{"compound": "AgPt₂Se₄", "space_group": "Fd3̄m", "method": "r2SCAN meta-GGA", "single-crystal elastic constant C11 [GPa]": 91.9, "single-crystal elastic constant C12 [GPa]": 76.7, "single-crystal elastic constant C44 [GPa]": 25.4}
{"compound": "LaPt₃Zn₂", "space_group": "P6/mmm", "method": "r2SCAN meta-GGA", "single-crystal elastic constant C11 [GPa]": 256, "single-crystal elastic constant C12 [GPa]": 88.5, "single-crystal elastic constant C13 [GPa]": 108, "single-crystal elastic constant C33 [GPa]": 273, "single-crystal elastic constant C44 [GPa]": 60.3}
{"compound": "CaLa₂S₄ (calcium lanthanum sulfide)", "space_group": "I4̄2d", "method": "r2SCAN meta-GGA", "single-crystal elastic constant C11 [GPa]": 133, "single-crystal elastic constant C12 [GPa]": 31.2, "single-crystal elastic constant C13 [GPa]": 38.5, "single-crystal elastic constant C33 [GPa]": 122, "single-crystal elastic constant C44 [GPa]": 30.4, "single-crystal elastic constant C66 [GPa]": 28.4}
{"compound": "Y₂VO₅", "space_group": "C2/c", "method": "r2SCAN+U", "single-crystal elastic constant C44 [GPa]": 44.6, "single-crystal elastic constant C55 [GPa]": 62.9, "single-crystal elastic constant C66 [GPa]": 37.3, "single-crystal elastic constant C15 [GPa]": -0.3, "single-crystal elastic constant C25 [GPa]": -0.6, "single-crystal elastic constant C35 [GPa]": 19.6}
{"compound": "Zr₆AlN", "space_group": "R3̄", "method": "r2SCAN meta-GGA", "single-crystal elastic constant C15 [GPa]": -16.8}
{"compound": "La₄Ni₂GaGe₄", "space_group": "C2/m", "method": "r2SCAN meta-GGA", "single-crystal elastic constant C44 [GPa]": 41.7, "single-crystal elastic constant C55 [GPa]": 26.3, "single-crystal elastic constant C66 [GPa]": 55.8, "single-crystal elastic constant C15 [GPa]": -4.0, "single-crystal elastic constant C25 [GPa]": 10.5, "single-crystal elastic constant C35 [GPa]": 10.2}
{"compound": "La₃FeSn", "space_group": "Pm3̄m", "method": "r2SCAN meta-GGA", "single-crystal elastic constant C11 [GPa]": 92.4, "single-crystal elastic constant C12 [GPa]": 38.5, "single-crystal elastic constant C44 [GPa]": 39.5}
{"compound": "Pd₅InP", "space_group": "P4/mmm", "method": "r2SCAN meta-GGA", "single-crystal elastic constant C11 [GPa]": 235, "single-crystal elastic constant C12 [GPa]": 170, "single-crystal elastic constant C13 [GPa]": 118, "single-crystal elastic constant C33 [GPa]": 262, "single-crystal elastic constant C44 [GPa]": 54.1, "single-crystal elastic constant C66 [GPa]": 104}
{"compound": "Ag₁₂Zn₃In", "space_group": "P4/mmm", "method": "r2SCAN meta-GGA", "single-crystal elastic constant C11 [GPa]": 120, "single-crystal elastic constant C12 [GPa]": 90.3, "single-crystal elastic constant C13 [GPa]": 92.9, "single-crystal elastic constant C33 [GPa]": 119, "single-crystal elastic constant C44 [GPa]": 46.8, "single-crystal elastic constant C66 [GPa]": 42.9}
{"compound": "Ba₈SrGa₂", "space_group": "C2/m", "method": "r2SCAN meta-GGA", "single-crystal elastic constant C46 [GPa]": -1.9}
{"compound": "Hf4CuGa3", "space_group": "Pmm2", "method": "r2SCAN meta-GGA", "single-crystal elastic constant C11 [GPa]": 152, "single-crystal elastic constant C12 [GPa]": 133, "single-crystal elastic constant C13 [GPa]": 92.8, "single-crystal elastic constant C22 [GPa]": 207, "single-crystal elastic constant C23 [GPa]": 67.7, "single-crystal elastic constant C33 [GPa]": 275}
{"compound": "ZnInGaSeS₃", "space_group": "P1", "method": "r2SCAN meta-GGA", "single-crystal elastic constant C44 [GPa]": 36.0, "single-crystal elastic constant C55 [GPa]": 35.5, "single-crystal elastic constant C66 [GPa]": 32.0, "single-crystal elastic constant C14 [GPa]": -0.1, "single-crystal elastic constant C15 [GPa]": -2.9, "single-crystal elastic constant C16 [GPa]": 1.4}